DFT results

r2SCAN+rVV10 gives Cu2Te3Y (C2/m) a worst-axis resistivity scaling figure of merit ρ_0 × λ of 75.1 ×10⁻¹⁶ Ω m². r²SCAN gives In3IrSc3Si2 (P-62m) a worst-axis resistivity scaling figure of merit ρ_0 × λ of 35.1 ×10⁻¹⁶ Ω m². r2SCAN+rVV10 predicts that V2WS6 (C2/m) has a worst-axis resistivity scaling figure of merit ρ_0 × λ of 345 ×10⁻¹⁶ Ω m². r²SCAN gives Au2In9La3 (Immm) a worst-axis resistivity scaling figure of merit ρ_0 × λ of 35.2 ×10⁻¹⁶ Ω m². r2SCAN+rVV10 gives AlSbSr (Pnma) a worst-axis resistivity scaling figure of merit ρ_0 × λ of 444 ×10⁻¹⁶ Ω m². r²SCAN predicts that BaSr2CaPt (P4/mmm) has a worst-axis resistivity scaling figure of merit ρ_0 × λ of 36.3 ×10⁻¹⁶ Ω m² and a current spin polarization of -17 %. r²SCAN predicts that InMgPt4Sc2 (P4/mmm) has a worst-axis resistivity scaling figure of merit ρ_0 × λ of 9.99 ×10⁻¹⁶ Ω m². r²SCAN gives La5Ru3 (P-1) a worst-axis resistivity scaling figure of merit ρ_0 × λ of 35.1 ×10⁻¹⁶ Ω m². r²SCAN gives Ba4PdZn3 (Pmm2) a worst-axis resistivity scaling figure of merit ρ_0 × λ of 72.8 ×10⁻¹⁶ Ω m². r²SCAN gives Ir3ZnGa2 (P4/mmm) a worst-axis resistivity scaling figure of merit ρ_0 × λ of 20.2 ×10⁻¹⁶ Ω m². r²SCAN gives Ag6BaIn4 (P-6) a worst-axis resistivity scaling figure of merit ρ_0 × λ of 15.9 ×10⁻¹⁶ Ω m². r²SCAN predicts that Fe2GaSc (Pmma) has a worst-axis resistivity scaling figure of merit ρ_0 × λ of 19.8 ×10⁻¹⁶ Ω m² and a current spin polarization of 55 %. r²SCAN gives Ge3Pd4Y2Zn (P-4m2) a worst-axis resistivity scaling figure of merit ρ_0 × λ of 26.1 ×10⁻¹⁶ Ω m². r²SCAN gives Ca5In6 (Immm) a worst-axis resistivity scaling figure of merit ρ_0 × λ of 43.0 ×10⁻¹⁶ Ω m². r²SCAN gives Ca2GeIr4P3 (P-4m2) a worst-axis resistivity scaling figure of merit ρ_0 × λ of 87.1 ×10⁻¹⁶ Ω m². r²SCAN gives C2Ga2NbV3 (P3m1) a worst-axis resistivity scaling figure of merit ρ_0 × λ of 24.3 ×10⁻¹⁶ Ω m².